First-principles data

- Ni2GdP2 [I4/mmm]: PBEsol (remark: other calculations of this phase find no net moment) magnetic moment 6.91 μB/formula unit
- NaCd11(CN2)12 [C2/m]: B3LYP magnetic moment 0.00 μB/formula unit